CoCaC (P2<sub>1</sub>/c)
functional: r²SCAN, harmonic, at constant volume
harmonic heat capacity at 298 K by r2SCAN: 60.0 J/(mol K)

Al<sub>6</sub>Ba<sub>5</sub>O<sub>14</sub> (Cmc2<sub>1</sub>)
functional: r²SCAN, harmonic, at constant volume
harmonic heat capacity at 298 K by r2SCAN: 462 J/(mol K)

Ta<sub>2</sub>Ba<sub>3</sub>O<sub>7</sub> (I4/mmm)
functional: r²SCAN, harmonic, at constant volume
harmonic heat capacity at 298 K by r2SCAN: 250 J/(mol K)

vanadium monosulfide (VS) (P6<sub>3</sub>/mmc)
functional: harmonic phonons (r²SCAN, with PBEsol+U's Born charges)
harmonic heat capacity at 298 K by r2SCAN: 44.2 J/(mol K)

Sc<sub>6</sub>CN<sub>2</sub> (C2/m)
functional: r²SCAN, harmonic, at constant volume
harmonic heat capacity at 298 K by r2SCAN: 184.5 J/(mol K)

Ga3Al5O12 (Cm)
functional: r²SCAN, harmonic, at constant volume
harmonic heat capacity at 298 K by r2SCAN: 334 J/(mol K)

aluminium fluoride (AlF3) (P6<sub>3</sub>22)
functional: r²SCAN, harmonic, at constant volume
harmonic heat capacity at 298 K by r2SCAN: 73.2 J/(mol K)
expt.: AlF3 (R-3c): heat capacity 75.122 J/(mol K) (298.15 K)

Mo<sub>2</sub>PrSi<sub>2</sub>C (P4/mmm), at: M
functional: r²SCAN, harmonic, at constant volume
harmonic heat capacity at 298 K by r2SCAN: 127.8 J/(mol K)

Ga<sub>6</sub>Pt<sub>4</sub>Zr (P-6m2)
functional: r²SCAN, harmonic, at constant volume
harmonic heat capacity at 298 K by r2SCAN: 263 J/(mol K)

AgCsSe (P4/nmm)
functional: r²SCAN+rVV10, harmonic, at constant volume
harmonic heat capacity at 298 K by r2SCAN: 73.8 J/(mol K)

Ni<sub>2</sub>V<sub>3</sub>SiO (Fd-3m)
functional: r²SCAN, harmonic, at constant volume
harmonic heat capacity at 298 K by r2SCAN: 147.7 J/(mol K)

Co<sub>2</sub>WB<sub>4</sub> (Immm)
functional: r²SCAN, harmonic, at constant volume
harmonic heat capacity at 298 K by r2SCAN: 119.7 J/(mol K)

monoclinic lithium stannate (Li2SnO3), element: Li
functional: r²SCAN, harmonic, at constant volume
harmonic heat capacity at 298 K by r2SCAN: 116.4 J/(mol K)

Nb<sub>4</sub>SiC<sub>2</sub> (Cmcm)
functional: r²SCAN, harmonic, at constant volume
harmonic heat capacity at 298 K by r2SCAN: 138.6 J/(mol K)

α-Bi<sub>2</sub>O<sub>5</sub>Se
functional: r²SCAN+rVV10, harmonic, at constant volume
harmonic heat capacity at 298 K by r2SCAN: 162.4 J/(mol K)

Y<sub>5</sub>Ge<sub>3</sub> (P6<sub>3</sub>/mcm)
functional: r²SCAN, harmonic, at constant volume
harmonic heat capacity at 298 K by r2SCAN: 192.0 J/(mol K)

Eu2Cu3Ag6In8 (R-3m)
functional: r²SCAN, harmonic, at constant volume
harmonic heat capacity at 298 K by r2SCAN: 464 J/(mol K)

Zn4Ga2O7 (P63/mmc)
functional: r²SCAN, harmonic, at constant volume
harmonic heat capacity at 298 K by r2SCAN: 252 J/(mol K)

PbTi<sub>2</sub>C (P6<sub>3</sub>/mmc)
functional: r²SCAN+rVV10, harmonic, at constant volume
harmonic heat capacity at 298 K by r2SCAN: 82.4 J/(mol K)

ordered CaHf<sub>0.5</sub>Ti<sub>0.5</sub>O<sub>3</sub> (P2<sub>1</sub>/c)
functional: r²SCAN, harmonic, at constant volume
harmonic heat capacity at 298 K by r2SCAN: 98.5 J/(mol K)

GaScO<sub>3</sub> (P6<sub>3</sub>cm)
functional: r²SCAN, harmonic, at constant volume
harmonic heat capacity at 298 K by r2SCAN: 93.0 J/(mol K)

CdMg<sub>2</sub>SeS<sub>2</sub> (Cmc2<sub>1</sub>)
functional: r²SCAN+rVV10, harmonic, at constant volume
harmonic heat capacity at 298 K by r2SCAN: 135.6 J/(mol K)

rock salt scandium monoselenide (ScSe)
functional: r²SCAN, harmonic, at constant volume
harmonic heat capacity at 298 K by r2SCAN: 47.4 J/(mol K)

Sn<sub>3</sub>Y<sub>10</sub>Te<sub>3</sub> (P-62m)
functional: r²SCAN+rVV10, harmonic, at constant volume
harmonic heat capacity at 298 K by r2SCAN: 387 J/(mol K)